We ran r²SCAN+rVV10 on monolayer Bi2Te3 on Ga(010) and found that its work of separation without relaxation is 0.675 J m-2, its interlayer distance is 2.49 angstrom and its WF of the contact is 4.85 eV.